Computed values

CdMgZnO3 in Cm; RPBE; unit cell volume 342.7 Å³; number of atoms in the cell 24; volume per atom 14.28 Å³
WIrB4 in Pmma; r²SCAN; volume of the unit cell (Z = 2) 111.6 Å³
Ag2SnS2Se in Cmc21; r²SCAN; cell volume 614.6 Å³; number of formula units Z 4
Mg2LaAg2 in I4/mmm; HSE06; cell volume V 242.4 Å³; number of formula units Z 2
TiTa3 in P4/mmm; WC; volume of the conventional unit cell 69.52 Å³; number of formula units Z 1; volume per atom 17.38 Å³
RuZr2N in Immm; MACE-MPA-0 (machine-learned potential); volume of the conventional unit cell 130.6 Å³; number of formula units Z 2; volume per atom 16.32 Å³
PbMgC2O6 in R-3; BLYP; cell volume (hexagonal axes) 376.8 Å³; number of formula units Z 3; volume per atom 12.56 Å³
SrGeCO in P3m1; MACE-MPA-0 (machine-learned potential); unit cell volume 67.18 Å³; number of atoms in the cell 4
MnFe in P-6m2; PET-OMAD-S (machine-learned potential); unit-cell volume 20.06 Å³; number of atoms in the cell 2
LaLu3N4 in Pm-3m; PET-OMat-S+D3(BJ) (machine-learned potential); volume of the conventional unit cell (Z = 1) 115.9 Å³; volume per atom 14.48 Å³
In4Al2P3Sb3 in P3m1; MACE-MPA-0 (machine-learned potential); unit cell volume 349.3 Å³; number of formula units Z 1
YSc4N5 in I4/m; LDA; conventional cell volume (Z = 2) 230.6 Å³
MnInAlS4 in R3m; r2SCAN+rVV10; volume of the unit cell (hexagonal axes) 459.7 Å³; number of atoms in the cell 21
PuHI2 in R3m; r2SCAN+rVV10; volume of the conventional unit cell (hexagonal axes, Z = 3) 333.1 Å³
Zr2Ti3MoN6 in Cm; PBEsol; conventional cell volume (Z = 2) 246.4 Å³
BeMg2Te2Se in Cm; r2SCAN+D4; cell volume V (24 atoms) 654.4 Å³; volume per atom 27.27 Å³
CuTh4Se3 in I4/mmm; r2SCAN+rVV10; unit-cell volume (16 atoms) 415.7 Å³
Zr3Cu4Ge2 in P-62m; PBE; unit-cell volume 145.7 Å³; number of formula units Z 1
Pt4Ni5 in I4/mmm; SevenNet-0 (machine-learned potential); unit cell volume (18 atoms) 234.6 Å³
NaAg2Cu3Cl6 in P31m; GFN1-xTB (tight binding); unit cell volume (12 atoms) 277.6 Å³
Li3BaCd6 in P6/mmm; r²SCAN; unit cell volume (10 atoms) 234.0 Å³; volume per atom 23.40 Å³
Eu2Ga3Ge in P6/mmm; r²SCAN; unit cell volume (Z = 2) 281.0 Å³
ZnAl in R-3m; r²SCAN; unit cell volume (hexagonal axes) 182.6 Å³; number of atoms in the cell 12
PbAl2TiO6 in I-42m; PBEsol; unit cell volume (Z = 2) 199.8 Å³; volume per atom 9.990 Å³